{"formula": "tetragonal MnPd14Ag", "sg": "P4/mmm", "xc": "DFT-r2SCAN", "ΔE_hull [meV per atom]": 7, "atomization energy per atom [eV atom⁻¹]": 4.07, "electronic density of states at the Fermi level N(EF) [per eV per atom]": 1.06, "γ_band [mJ/(mol K²)]": 40.0, "mass density [g/cc]": 11.39}
{"formula": "monoclinic Ag2TeSe2", "sg": "C2/m", "xc": "r2SCAN+rVV10", "ΔE_hull [meV per atom]": 86, "atomization energy per atom [eV atom⁻¹]": 2.85, "electronic density of states at the Fermi level N(EF) [per eV per atom]": 0.21, "γ_band [mJ/(mol K²)]": 2.50, "mass density [g/cc]": 6.95, "ΔEf with SOC [eV atom⁻¹]": 0.000}
{"formula": "tetragonal Nb14VW", "sg": "P4/mmm", "xc": "DFT-r2SCAN", "ΔE_hull [meV per atom]": 19, "atomization energy per atom [eV atom⁻¹]": 6.41, "electronic density of states at the Fermi level N(EF) [per eV per atom]": 1.14, "γ_band [mJ/(mol K²)]": 43.0, "mass density [g/cc]": 9.02, "ΔEf with SOC [eV atom⁻¹]": 0.005}
{"formula": "monoclinic Pd2Cu3", "sg": "C2/m", "xc": "DFT-r2SCAN", "ΔE_hull [meV per atom]": 13, "atomization energy per atom [eV atom⁻¹]": 4.08, "electronic density of states at the Fermi level N(EF) [per eV per atom]": 0.31, "γ_band [mJ/(mol K²)]": 3.65, "mass density [g/cc]": 10.35}
{"formula": "VIrPd2", "sg": "Ama2", "xc": "DFT-r2SCAN", "ΔE_hull [meV per atom]": 86, "atomization energy per atom [eV atom⁻¹]": 5.28, "electronic density of states at the Fermi level N(EF) [per eV per atom]": 0.89, "γ_band [mJ/(mol K²)]": 8.36, "mass density [g/cc]": 13.36, "ΔEf with SOC [eV atom⁻¹]": -0.285}
{"formula": "orthorhombic YbNi5Si3", "sg": "Pnma", "xc": "DFT-r2SCAN", "ΔE_hull [meV per atom]": 0.0, "atomization energy per atom [eV atom⁻¹]": 5.03, "electronic density of states at the Fermi level N(EF) [per eV per atom]": 0.80, "γ_band [mJ/(mol K²)]": 16.92, "mass density [g/cc]": 8.02, "ΔEf with SOC [eV atom⁻¹]": -0.674}
{"formula": "tetragonal CuGeP2", "sg": "I-42d", "xc": "DFT-r2SCAN", "ΔE_hull [meV per atom]": 60, "atomization energy per atom [eV atom⁻¹]": 3.72, "electronic density of states at the Fermi level N(EF) [per eV per atom]": 0.55, "γ_band [mJ/(mol K²)]": 5.16, "mass density [g/cc]": 4.43}
{"formula": "monoclinic Zr2MnGe2", "sg": "C2/m", "xc": "DFT-r2SCAN", "ΔE_hull [meV per atom]": 67, "atomization energy per atom [eV atom⁻¹]": 5.18, "electronic density of states at the Fermi level N(EF) [per eV per atom]": 0.48, "γ_band [mJ/(mol K²)]": 5.65, "mass density [g/cc]": 7.14}
{"formula": "tetragonal Sr2ScPd3Sb4", "sg": "P-4m2", "xc": "DFT-r2SCAN", "ΔE_hull [meV per atom]": 71, "atomization energy per atom [eV atom⁻¹]": 3.93, "electronic density of states at the Fermi level N(EF) [per eV per atom]": 0.49, "γ_band [mJ/(mol K²)]": 11.5, "mass density [g/cc]": 6.95, "ΔEf with SOC [eV atom⁻¹]": -0.915}
{"formula": "monoclinic Ca2AlRhO6", "sg": "P2_1/c", "xc": "DFT-r2SCAN", "ΔE_hull [meV per atom]": 24, "atomization energy per atom [eV atom⁻¹]": 5.46, "electronic density of states at the Fermi level N(EF) [per eV per atom]": 0.33, "γ_band [mJ/(mol K²)]": 7.8, "mass density [g/cc]": 4.77}
{"formula": "tetragonal Hf2GaAs3", "sg": "P-4m2", "xc": "DFT-r2SCAN", "ΔE_hull [meV per atom]": 114, "atomization energy per atom [eV atom⁻¹]": 4.83, "electronic density of states at the Fermi level N(EF) [per eV per atom]": 0.28, "γ_band [mJ/(mol K²)]": 4.02, "mass density [g/cc]": 9.74, "ΔEf with SOC [eV atom⁻¹]": -0.804}
{"formula": "tetragonal BaCu6P2", "sg": "P4/mmm", "xc": "DFT-r2SCAN", "ΔE_hull [meV per atom]": 2, "atomization energy per atom [eV atom⁻¹]": 3.95, "electronic density of states at the Fermi level N(EF) [per eV per atom]": 0.29, "γ_band [mJ/(mol K²)]": 6.12, "mass density [g/cc]": 6.69}
{"formula": "tetragonal TaNb2Ga", "sg": "P4/mmm", "xc": "DFT-r2SCAN", "ΔE_hull [meV per atom]": 47, "atomization energy per atom [eV atom⁻¹]": 6.15, "electronic density of states at the Fermi level N(EF) [per eV per atom]": 0.42, "γ_band [mJ/(mol K²)]": 3.96, "mass density [g/cc]": 10.55, "ΔEf with SOC [eV atom⁻¹]": -0.238}
{"formula": "tetragonal Rh2AuBi2", "sg": "P4/mbm", "xc": "DFT-r2SCAN", "ΔE_hull [meV per atom]": 157, "atomization energy per atom [eV atom⁻¹]": 3.77, "electronic density of states at the Fermi level N(EF) [per eV per atom]": 0.59, "γ_band [mJ/(mol K²)]": 6.90, "mass density [g/cc]": 13.76, "ΔEf with SOC [eV atom⁻¹]": 0.082}
{"formula": "monoclinic Zr3Ni4As4", "sg": "Pm", "xc": "DFT-r2SCAN", "ΔE_hull [meV per atom]": 40, "atomization energy per atom [eV atom⁻¹]": 5.14, "electronic density of states at the Fermi level N(EF) [per eV per atom]": 0.20, "γ_band [mJ/(mol K²)]": 5.2, "mass density [g/cc]": 7.56}
{"formula": "La3RhSi3", "sg": "C2/m", "xc": "DFT-r2SCAN", "ΔE_hull [meV per atom]": 55, "atomization energy per atom [eV atom⁻¹]": 5.32, "electronic density of states at the Fermi level N(EF) [per eV per atom]": 0.68, "γ_band [mJ/(mol K²)]": 11.27, "mass density [g/cc]": 6.01}